When YCoIn5 in P4/mmm is calculated with MS1, the unit cell volume is 153.0 Å³ and the number of formula units Z is 1.

We ran r2SCAN on Mg2RuGa6 in P-3m1 and found that its unit cell volume (Z = 1) is 153.9 Å³.

When Pb2BrI3 in P3m1 is calculated with PBE+D3(BJ), the unit cell volume (6 atoms) is 241.5 Å³ and the volume per atom is 40.26 Å³.

When Fr8Pd4Bi3Sb in Imm2 is calculated with r2SCAN, the unit cell volume is 1439 Å³ and the number of formula units Z is 2.

We ran PET-OMat-S (machine-learned potential) on WCdAl2 in I4/mmm and found that its unit cell volume is 133.1 Å³ and its number of formula units Z is 2.

We ran r²SCAN+rVV10 on C34H22F4 in P-1 and found that its unit cell volume (Z = 1) is 589.2 Å³.

When Na2SnZrTe4 in P2/m is calculated with PBEsol, the unit cell volume is 237.4 Å³ and the number of formula units Z is 1.

When SrCd2SbBi in Cm is calculated with PET-OMat-S (machine-learned potential), the unit cell volume is 326.2 Å³ and the number of atoms in the cell is 10.

When Ge2SbAuTe5 in P3m1 is calculated with PBEsol, the unit cell volume is 237.5 Å³ and the number of atoms in the cell is 9.

We ran PBEsol on InNbO4 in I4_1/a and found that its unit cell volume is 273.6 Å³ and its number of atoms in the cell is 24.

We ran HSE06 on Cd8Te7S in F-43m and found that its unit cell volume is 2170 Å³ and its number of formula units Z is 4.

When SrCr(PO4)2 in C2/m is calculated with r²SCAN+U, the unit cell volume is 297.4 Å³ and the number of atoms in the cell is 24.

We ran PBE+U on K3VB2O6 in Pnnm and found that its unit cell volume is 320.4 Å³ and its number of formula units Z is 2.

We ran HSE06 on CsNbCl6 in R-3 (remark: doubtful: two programs disagree under PBEsol) and found that its unit cell volume (hexagonal axes, Z = 3) is 783.2 Å³.

When SnNF in F-43m is calculated with PBE+U, the unit cell volume is 148.5 Å³, the number of atoms in the cell is 12 and the volume per atom is 12.37 Å³.

When KAg2SbS4 in I-42m is calculated with r2SCAN, the unit cell volume is 406.2 Å³ and the number of atoms in the cell is 16.

We ran r²SCAN+rVV10 on orthorhombic ZnCl2 and found that its unit cell volume (Z = 4) is 290.0 Å³.

We ran MACE-MPA-0 (machine-learned potential) on Hf2Zr3O10 in C2/m and found that its unit cell volume (30 atoms) is 336.5 Å³ and its volume per atom is 11.22 Å³.

We ran HSE06 on MnCo2Sn3 in Cmmm (remark: doubtful: it relaxed to a cell whose proportions differ from the given one's by over 8%) and found that its unit cell volume is 235.1 Å³ and its number of atoms in the cell is 12.

We ran HSE06 on La4Ga4SeS in C2/m and found that its unit cell volume is 503.2 Å³ and its number of formula units Z is 2.

We ran PBEsol on La4IrCu2Si3HCl in R3m and found that its unit cell volume (hexagonal axes, Z = 3) is 721.4 Å³.

We ran r²SCAN+rVV10 on HgSnBi2 in R-3m and found that its unit cell volume (hexagonal axes, Z = 3) is 356.3 Å³.

We ran r²SCAN+D3(BJ) on YB in Cmcm and found that its unit cell volume is 145.1 Å³ and its number of atoms in the cell is 8.

We ran r²SCANh on hexagonal BaTiO3 and found that its unit cell volume (30 atoms) is 393.3 Å³ and its volume per atom is 13.11 Å³.